GGA-PBEsol predicts that Hf2NbGa [Cmcm] (on the lattice of Hf2NbAl) has a θ_D^el of 259.2 K.